DFT results

Within hybrid DFT (HSE06), Nb2CSi (#194) is found to have a unit cell volume of 109.5 Å³ and a number of formula units Z of 2.
Within RPBE, HfGe (#216) is found to have a unit cell volume (8 atoms) of 232.9 Å³ and a volume per atom of 29.11 Å³.
Nb10Ge7 (P-31m) was studied in MACE-MPA-0 (machine-learned potential), where its cell volume V (Z = 1) equals 286.9 Å³.
Within N12, Ti4C2TeSe (#187) is found to have a unit cell volume (8 atoms) of 108.0 Å³.
WPd7Pt (#44) was studied in PET-OMAD-S (machine-learned potential), where its conventional cell volume (Z = 2) equals 262.3 Å³.
Within mBEEF, LuNiGa5 (#123) is found to have a unit cell volume of 115.6 Å³ and a number of formula units Z of 1.
Within DFT-PBEsol, CuCo5 (#189) is found to have a unit cell volume (Z = 1) of 63.08 Å³ and a volume per atom of 10.51 Å³.
Within DFT-PBE, CuAlTe2 (#166) is found to have a cell volume V (hexagonal axes) of 273.1 Å³, a number of atoms in the cell of 12 and a volume per atom of 22.76 Å³.